Calculated properties

Q: What does revPBE+D3 give for La4InSbS9 in P41212?
A: The conventional cell volume (Z = 8) is 2878 Å³.

Q: What does r2SCAN+rVV10 give for AgTe2Se3 in Immm?
A: The conventional cell volume is 297.8 Å³, the number of formula units Z is 2 and the volume per atom is 24.82 Å³.